- SnGeO3 in C2/c, at 300 K: r²SCAN cubic anharmonicity of the forces at classical thermal amplitudes as a percentage of the harmonic term 16, 4ph percentage of the scattering rate of heat-carrying modes 17, percentage of κ_lat carried by phonon coherences 17
- Cu2ZnSiS4 in Pmn21, at 300 K: r²SCAN cubic anharmonicity of the forces at classical thermal amplitudes as a percentage of the harmonic term 20, 4ph percentage of the scattering rate of heat-carrying modes 12, percentage of κ_lat carried by phonon coherences 2
- kieserite-type MgSeO4·H2O in C2/c, at 300 K: r²SCAN cubic anharmonicity of the forces at classical thermal amplitudes as a percentage of the harmonic term 17
- SrLaNiRuO6 in Pc, at 600 K: r2SCAN+U cubic anharmonicity of the forces at classical thermal amplitudes as a percentage of the harmonic term 22, 4ph percentage of the scattering rate of heat-carrying modes 11, percentage of κ_lat carried by phonon coherences 26
- Cu2CdSiSe2S2 in C2, at 300 K: r²SCAN cubic anharmonicity of the forces at classical thermal amplitudes as a percentage of the harmonic term 21, 4ph percentage of the scattering rate of heat-carrying modes 16, percentage of κ_lat carried by phonon coherences 3
- Li2BeSiTe4 in I-4, at 600 K: r2SCAN+rVV10 cubic anharmonicity of the forces at classical thermal amplitudes as a percentage of the harmonic term 29, 4ph percentage of the scattering rate of heat-carrying modes 21, percentage of κ_lat carried by phonon coherences 4
- BaP15 in P-1, at 300 K: r2SCAN+rVV10 cubic anharmonicity of the forces at classical thermal amplitudes as a percentage of the harmonic term 17, 4ph percentage of the scattering rate of heat-carrying modes 6, percentage of κ_lat carried by phonon coherences 5
- Ca3TeS2 in P-3m1, at 600 K: r2SCAN+rVV10 cubic anharmonicity of the forces at classical thermal amplitudes as a percentage of the harmonic term 26, 4ph percentage of the scattering rate of heat-carrying modes 15, percentage of κ_lat carried by phonon coherences 7
- gasparite-(La) (LaAsO4), at 300 K: r²SCAN cubic anharmonicity of the forces at classical thermal amplitudes as a percentage of the harmonic term 16, 4ph percentage of the scattering rate of heat-carrying modes 10, percentage of κ_lat carried by phonon coherences 14
- Ba5Ir2O9 in P321, at 600 K: r²SCAN cubic anharmonicity of the forces at classical thermal amplitudes as a percentage of the harmonic term 24, 4ph percentage of the scattering rate of heat-carrying modes 10, percentage of κ_lat carried by phonon coherences 41
- CoGaAlO4 in P4122, at 600 K: r2SCAN+U cubic anharmonicity of the forces at classical thermal amplitudes as a percentage of the harmonic term 19, 4ph percentage of the scattering rate of heat-carrying modes 5, percentage of κ_lat carried by phonon coherences 10
- SrSn(PO4)2 in C2/c, at 600 K: r²SCAN cubic anharmonicity of the forces at classical thermal amplitudes as a percentage of the harmonic term 19, 4ph percentage of the scattering rate of heat-carrying modes 20, percentage of κ_lat carried by phonon coherences 29
- LiHoW2O8 in P2/c, at 300 K: r²SCAN cubic anharmonicity of the forces at classical thermal amplitudes as a percentage of the harmonic term 14, 4ph percentage of the scattering rate of heat-carrying modes 14, percentage of κ_lat carried by phonon coherences 31
- α-quartz GeO2 in P3121, at 600 K: r²SCAN cubic anharmonicity of the forces at classical thermal amplitudes as a percentage of the harmonic term 21, 4ph percentage of the scattering rate of heat-carrying modes 36, percentage of κ_lat carried by phonon coherences 15
- MnIn4SnS8 in R3m, at 300 K: r²SCAN cubic anharmonicity of the forces at classical thermal amplitudes as a percentage of the harmonic term 20, 4ph percentage of the scattering rate of heat-carrying modes 6, percentage of κ_lat carried by phonon coherences 10
- LiU3O8 in Amm2, at 600 K: r2SCAN+U cubic anharmonicity of the forces at classical thermal amplitudes as a percentage of the harmonic term 19, 4ph percentage of the scattering rate of heat-carrying modes 14, percentage of κ_lat carried by phonon coherences 20
- AgH3C5O3S in P-1, at 300 K: r²SCAN cubic anharmonicity of the forces at classical thermal amplitudes as a percentage of the harmonic term 13
- FeF3 in Fd-3m, at 600 K: r2SCAN+U cubic anharmonicity of the forces at classical thermal amplitudes as a percentage of the harmonic term 27, 4ph percentage of the scattering rate of heat-carrying modes 19, percentage of κ_lat carried by phonon coherences 27
- ZnNiPt2O6 in Cmmm, at 600 K: r2SCAN+U cubic anharmonicity of the forces at classical thermal amplitudes as a percentage of the harmonic term 17, 4ph percentage of the scattering rate of heat-carrying modes 21, percentage of κ_lat carried by phonon coherences 3
- WOF3 in P212121, at 600 K: r2SCAN+U cubic anharmonicity of the forces at classical thermal amplitudes as a percentage of the harmonic term 25, 4ph percentage of the scattering rate of heat-carrying modes 22, percentage of κ_lat carried by phonon coherences 28
- Y2CoMnO6 in P21/c, at 600 K: r2SCAN+U cubic anharmonicity of the forces at classical thermal amplitudes as a percentage of the harmonic term 20, 4ph percentage of the scattering rate of heat-carrying modes 10, percentage of κ_lat carried by phonon coherences 20
- K4Cu2SbAs in Amm2, at 300 K: r2SCAN+rVV10 cubic anharmonicity of the forces at classical thermal amplitudes as a percentage of the harmonic term 26, 4ph percentage of the scattering rate of heat-carrying modes 9, percentage of κ_lat carried by phonon coherences 12
- YPSe3S in P-1, at 300 K: r2SCAN+rVV10 cubic anharmonicity of the forces at classical thermal amplitudes as a percentage of the harmonic term 17, 4ph percentage of the scattering rate of heat-carrying modes 8, percentage of κ_lat carried by phonon coherences 5
- Ba4GeI4 in C2/m, at 300 K: r2SCAN+rVV10 cubic anharmonicity of the forces at classical thermal amplitudes as a percentage of the harmonic term 25, 4ph percentage of the scattering rate of heat-carrying modes 11, percentage of κ_lat carried by phonon coherences 9